ordered HgSn0.5Ge0.5As1.5P0.5 [P1] by PBEsol => cell volume V 206.2 Å³, number of atoms in the cell 8
Ga3YN4 [Cm] by GFN1-xTB (tight binding) (remark: doubtful: it relaxed to a cell whose proportions differ from the given one's by over 8%) => volume of the conventional unit cell 182.4 Å³, number of formula units Z 2
GaAlPBi [Pmm2] by r²SCAN => unit cell volume 102.5 Å³, number of atoms in the cell 4, volume per atom 25.63 Å³
HfTa2Te6 [C2/m] by rev-vdW-DF2 => conventional cell volume 496.1 Å³, number of atoms in the cell 18
Hf2CN [R-3m] by PBE => cell volume (hexagonal axes) 146.1 Å³, number of atoms in the cell 12
PtSi [P2_13] by MACE-MPA-0 (machine-learned potential) => cell volume V 118.7 Å³, number of atoms in the cell 8, volume per atom 14.84 Å³
Ni4TiSiO8 [F-43m] by PBEsol => cell volume V 540.8 Å³, number of atoms in the cell 56
Sm7Rh3 [P6_3mc] by r²SCAN => volume of the unit cell (Z = 2) 541.0 Å³, volume per atom 27.05 Å³
Ru2TaIn [Fm-3m] by r²SCAN => unit cell volume 253.6 Å³, number of formula units Z 4, volume per atom 15.85 Å³
SbSeCl [Cm] by PET-OMAD-S+D3(BJ) (machine-learned potential) => unit cell volume 621.8 Å³, number of formula units Z 8, volume per atom 25.91 Å³
NaIn4SnSb3 [P-43m] by r2SCAN+rVV10 => cell volume (Z = 1) 293.3 Å³
LaYV2O6 [P4/mmm] by MACE-MPA-0 (machine-learned potential) (remark: not the ground state) => unit cell volume (Z = 1) 121.3 Å³